First-principles data

## hexagonal RbSc(SeO₃)₂ in No. 186
HSE06+D3 results
unit-cell volume (20 atoms): 321.4 Å³

## hexagonal ZrNiCu in No. 189
WC results
unit-cell volume: 131.0 Å³
number of formula units Z: 3
volume per atom: 14.56 Å³

## monoclinic GdC₂ in No. 12
r2SCAN meta-GGA results
unit-cell volume: 163.5 Å³
number of formula units Z: 4
volume per atom: 13.63 Å³

## cubic NaTl₂SbTe₃ in No. 198
r2SCAN+rVV10 results
unit-cell volume (Z = 4): 945.0 Å³

## orthorhombic AgCuCd in No. 74
PET-OMAD-S (machine-learned potential) results
unit-cell volume: 196.0 Å³
number of atoms in the cell: 12

## hexagonal Mg₃In in No. 194
r2SCAN+SOC results
unit-cell volume (Z = 2): 177.4 Å³

## hexagonal LaRu₃Sn₂ in No. 191
GGA-PBE results
unit-cell volume: 122.3 Å³
number of atoms in the cell: 6

## orthorhombic Bi₂GeO₅ in No. 36
r2SCAN meta-GGA results
unit-cell volume (Z = 4): 468.6 Å³

## rhombohedral Mg₃ZnTe₄ in No. 166
PET-OMat-S (machine-learned potential) results
unit-cell volume (hexagonal axes): 626.6 Å³
number of atoms in the cell: 24

## tetragonal GaAl₄N₂As₃ in No. 119
GGA-PBEsol results
unit-cell volume: 335.5 Å³
number of formula units Z: 2

## tetragonal Pt₂NbGe₂ in No. 139
vdW-DF2 results
unit-cell volume (10 atoms): 187.9 Å³

## cubic InP in No. 216
PET-MAD-S 1.6 (machine-learned potential) results
unit-cell volume (8 atoms): 205.8 Å³

## Ce2Mo2C3 in C2/m
r2SCAN meta-GGA results
unit-cell volume (14 atoms): 212.5 Å³
volume per atom: 15.18 Å³

## tetragonal IrSe₂ in No. 136
SevenNet-0 (machine-learned potential) results
unit-cell volume: 124.7 Å³
number of atoms in the cell: 6

## cubic ScIn₃N₄ in No. 215
MS2 results
unit-cell volume: 122.0 Å³
number of formula units Z: 1
volume per atom: 15.25 Å³

## trigonal HfSi₃C₄ in No. 156
GGA-PBEsol results
unit-cell volume: 93.10 Å³
number of formula units Z: 1

## tetragonal Nb₂TaVPb₄Sb₄ in No. 107
GGA-PBEsol results
unit-cell volume: 540.2 Å³
number of formula units Z: 2
volume per atom: 22.51 Å³

## CuIr in P4/mmm
r2SCAN meta-GGA results
unit-cell volume (Z = 1): 26.11 Å³

## kusachiite (Bi₂CuO₄)
SevenNet-0 (machine-learned potential) results
remark: not the ground state
unit-cell volume: 435.1 Å³
number of atoms in the cell: 28
volume per atom: 15.54 Å³

## monoclinic Be₆Te₅Se in No. 8
PET-OMat-S (machine-learned potential) results
unit-cell volume: 523.1 Å³
number of formula units Z: 2

## tetragonal Cs₂SrMnI₅Br in No. 107
HSEsol results
unit-cell volume (Z = 2): 848.8 Å³

## rhombohedral BiAlS₃ in No. 161
MACE-MPA-0 (machine-learned potential) results
unit-cell volume (hexagonal axes, Z = 6): 655.5 Å³

## tetragonal LaLuN₂ in No. 123
GGA-PBE results
unit-cell volume: 64.71 Å³
number of formula units Z: 1

## zinc-blende CdSe in No. 216
r2SCAN meta-GGA results
unit-cell volume (Z = 4): 230.8 Å³